We ran PBEsol+DMFT on YNi3Ag2 [P6/mmm, No. 191] and found that its electronic specific heat coefficient is 17.196 mJ/(mol K²).
When MoAs2 [C2/m, No. 12] (at a pressure of 10 GPa) is calculated with PET-OMAD-S (machine-learned potential), the lowest zone-centre optic mode frequency (negative when imaginary) is 150.3 1/cm, the direction-averaged CLTE at room temperature is 6.855 ×10⁻⁶ K⁻¹, the macroscopic Grüneisen parameter at room temperature is 1.600, the molar heat capacity at constant pressure and 300 K is 69.06 J/(mol K) and the absolute entropy at 298.15 K is 81.36 J/(mol K).